DFT-r2SCAN run on Mg4Rh2Bi5 in P2/m finished: elastic constant C44 = 9.3 GPa, elastic constant C55 = 20.6 GPa, elastic constant C66 = 3.4 GPa, elastic constant C15 = 6.4 GPa, elastic constant C25 = 4.9 GPa, elastic constant C35 = 6.2 GPa
DFT-r2SCAN run on cubic Laves phase LuIr2 finished: phonon energy at 50% accumulation of the 77 K electrical resistivity = 10 meV
DFT-HSE06 run on (114)-oriented AgIn3P2Se2 surface in P-4m2, #115, terminated by AgIn3P2Se2 over AgIn3P2Se2, from the bulk band edges finished: surface ionization potential (IP) = 5.61 eV
DFT-r2SCAN run on Ta2V4Ge3C3 in C2/c finished: Ge 4p electron count per atom (filled states) = 2.9, Ge 4p-band center vs. EF (occupied states) = -3.87 eV, C 2p electron count per atom (filled states) = 3.3, C 2p-band center vs. EF (occupied states) = -4.87 eV
DFT-r2SCAN run on Mg3Au4In in P4/mmm, #123 finished: Au 5d partial density of states at the Fermi level per eV per Au atom = 0.051, In 5s partial density of states at the Fermi level per eV per In atom = 0.090, In 5p partial density of states at the Fermi level per eV per In atom = 0.44
r2SCAN+rVV10 run on SrHI in P4/nmm, at 300 K finished: intragranular κ_lat along the a axis (grain size 100 nm) = 2.4 W/(m·K), lattice contribution to the thermal conductivity along b within one grain of size 100 nm = 2.4 W/(m·K), lattice contribution to the thermal conductivity along c within one grain of size 100 nm = 1.4 W/(m·K)
r2SCAN+rVV10 run on C12H14O16Zn3 in P-1 finished: calculated minimum direct band gap = 5.10 eV
DFT-PBEsol run on 1T-HfS2 finished: calculated minimum direct band gap = 1.819 eV
r2SCAN+rVV10 run on BaSr2As4 in Fdd2, at 300 K finished: intragranular κ_lat along the a axis (grain size 100 nm) = 1.0 W/(m·K), lattice contribution to the thermal conductivity along b within one grain of size 100 nm = 1.0 W/(m·K), lattice contribution to the thermal conductivity along c within one grain of size 100 nm = 0.94 W/(m·K)
DFT-r2SCAN run on CsRh(HF2)F4 in P-1, #2 finished: Rh magnetic moment = 0.55 μB
PET-OMat-S (machine-learned potential) run on MnCo3Ga4 in P4/mmm, #123 finished: lowest optical-branch frequency at the BZ center (negative for an imaginary mode) = 79.52 cm-1
DFT-r2SCAN run on Co2FeAl in P4/mmm finished: mean net atomic charge of Co from Bader analysis = -1.09 e, mean net atomic charge of Fe from Bader analysis = 0.29 e, mean net atomic charge of Al from Bader analysis = 1.89 e
r2SCAN shifted to the HSE06 gap run on TlCr3Se5 in C2/m, #12 finished: refractive index n (λ → ∞) = 3.24, ε∞ = 10.5, optical constant n at 589 nm = 4.11, birefringence in the long-wavelength limit = 0.150, refractive-index anisotropy at 589 nm = 0.384, energy at which direct absorption first reaches 1 per micrometre = 1.75 eV
DFT-r2SCAN run on Ta3RuAl2C in Fd-3m, #227 finished: Ta–C nearest-neighbor distance = 2.20 Å, Ru–Al nearest-neighbor distance = 2.53 Å
DFT-r2SCAN run on NiSc in Cmcm finished: compression modulus = 102 GPa
DD-RSH-CAM run on Sr3AlAs3 in Cmce, #64, point defect As_Al finished: double donor level (1+/2+) above Ev = 0.59 eV, double donor level (1+/2+) below Ec = 1.15 eV, donor level (0/1+) above Ev = 0.83 eV, donor level (0/1+) below Ec = 0.91 eV, acceptor level (1−/0) above Ev = 1.37 eV, acceptor level (1−/0) below Ec = 0.37 eV